Computed values

Compound	Space group	System	Theory	Remark	Result
Mn2O2Se	I4/mmm	-	r2SCAN	-	manganese electric field gradient (Vzz) 3.22 ×10²¹ V/m²; asymmetry parameter of the electric field gradient at Mn 0.01; absolute value of eQV_zz/h at the manganese nucleus 25.7 MHz; maximum manganese nuclear quadrupole resonance (NQR) frequency 7.71 MHz; oxygen electric field gradient (Vzz) -4.62 ×10²¹ V/m²; asymmetry parameter of the electric field gradient at O 0.01
AgZr4	C2/m	-	r2SCAN	-	bulk modulus B 98 GPa
Pb2In4Cd2Mn	C2/m	wavelength: 633, thickness: 10	r2SCAN	-	lowest principal plasma energy 4.57 eV; plasma frequency anisotropy ωp,mid/ωp,max along the principal axes 0.95; reflectance at 633 nm 79 %; −Re(ε)/Im(ε) at a wavelength of 633 nm 1.14; perceptual lightness L* 91; color coordinate a* 1
Np3Cs7O6Cl12	I-43d	-	r²SCAN+rVV10	-	magnetization M 0.14 Bohr magnetons per atom
WYb2O6	P2/c	-	r2SCAN	-	energy above hull (E_hull) 0.0 meV atom⁻¹; atomization energy per atom 6.30 eV/atom; calculated density 9.64 g/cc; E_form (SOC) -3.091 eV/atom
InBiO3	R3c	-	r2SCAN	-	ΔE(VB1–VB2) 0.00 eV
Ca2PdAu	Fm-3m	(110) surface, 5.0 Å film	BEEF-vdW	-	calculated band gap 0.00 eV
BiAg2Ca8	C2/m	-	r2SCAN	-	average Bader charge of Ca 1.07 e; average Bader charge of Ag -3.07 e; average Bader charge of Bi -2.43 e
BN(110) (F-43m) on B6O(01-12) (R-3m), lattice match 2	-	-	r²SCAN+rVV10	-	work per unit area to separate the interface into two free surfaces 2.46 J/m2; d_min (film–substrate) 1.51 Å; interface dipole potential -0.586 eV
AuBiSbF12	P1	-	SCAN+rVV10	doubtful: it includes the strain energy of another functional's geometry	formation energy per atom -1.90 eV/atom
CoPt6Ge	Fmmm	-	r2SCAN	-	absolute value of eQV_zz/h at the germanium nucleus 16.5 MHz; maximum germanium nuclear quadrupole resonance (NQR) frequency 2.56 MHz
RbH2PO2	Pnma	-	r²SCAN+rVV10	-	formation energy per atom -1.46 eV/atom
AgTiZr2C	P4/mmm	-	r2SCAN	-	volume per atom 17.3 Å³ per atom
In2ZnRhBa	P4/mmm	-	r2SCAN	-	shortest Rh–Zn distance 2.49 Å; shortest Rh–In distance 2.57 Å; shortest Ba–In distance 3.57 Å
Fe3Co	Cmmm	-	r2SCAN	-	g(EF) 0.38 per eV per atom
CuRh2Sb	Fm-3m	-	r2SCAN	-	unscreened plasma frequency 5.11 eV; root mean square (RMS) electron velocity on the Fermi surface 4.77 ×10⁵ m/s; ρ·λ 11.3 ×10⁻¹⁶ Ω m²; spin polarization of the current 12 %